First-principles data

Bi1 Br6 In1 Na2 (R3) by r2SCAN meta-GGA -> computed E_g^dir 2.653 eV
Mg2 Pb1 S3 (P-3m1) by HSE06 hybrid DFT -> computed E_g^dir 2.583 eV, hole effective mass m_h* harmonically averaged over directions 0.401 m_0
ordered InP0.8Sb0.2 (Cm), [100] axis strained by +3%, remaining dimensions unchanged by HSE06 hybrid DFT -> computed E_g^dir 0.467 eV, E_strain 8.769 meV atom⁻¹, uniaxial stress σ (positive in tension) 3.357 GPa
C3H12GaN (R3m), at 6 GPa by rVV10 -> computed E_g^dir 5.423 eV
Br1 Cl1 H4 Mg1 O2 (Cm) by HSE06 hybrid DFT -> computed E_g^dir 5.727 eV
LaAl4AgS8 (R3m) by WC -> computed E_g^dir 1.585 eV
MgPb3Sn2Te6 (C2/m), at 4 GPa by PBE0 (remark: doubtful: the k-mesh, or the interpolation on it, may be too coarse) -> computed E_g^dir 1.235 eV
Ag1 As1 Se4 Zn1 (I-4) by HSE06 hybrid DFT -> computed E_g^dir 1.738 eV